formula; symmetry; system; method; remark; result
Y2HfP3; I4/mmm; -; r2SCAN; -; "Drude plasma energy ħΩ_p 4.49 eV; square root of the mean-square Fermi velocity 8.27 ×10⁵ m/s; ρλ 20.8 ×10⁻¹⁶ Ω m²; lowest Drude plasma frequency 4.41 eV; ħω_p (max) 4.64 eV; ρλ product along the best axis 20.5 ×10⁻¹⁶ Ω m²"
Cu₂MoO₄; Fd3̄m; -; MGGAC; doubtful; electron effective mass m* 1.63 m_e
HfSn₃O₈; Cmmm; -0.75% biaxial strain in the (100) plane; PBEsol; -; computed VBM–CBM gap 1.95 eV
Ag2CuTiO4; P2/m; -; r²SCAN+U; -; "density 6.47 g cm⁻³; energy above the lowest-energy combination of other phases -1 meV atom⁻¹"
Y5Ge2Sb; I4/mcm; -; r2SCAN; -; heat of formation -0.95 eV/atom
defect antifluorite Li₆CoO₄; -; at 600 K; r²SCAN+U; -; "lattice thermal conductivity along the a axis 3.0 W/m-K; κL,b 3.0 W/m-K; c-axis phonon thermal conductivity kph 3.4 W/m-K"
RbLaGe2Cl8; P-1; -; r²SCAN+rVV10; -; "me* (14° from c*) 1.4 m_e; effective mass of electrons at an angle of 19° to the crystallographic b axis 4.8 m_e; electron effective mass at 23° from the a axis 12 m_e"
Rh₂CrSb; I4/mmm; -; r2SCAN; -; "color coordinate L* 81; color coordinate a* 2; CIELAB b* (+ yellow, − blue) 6; chroma in the CIE L*a*b* colour space 6"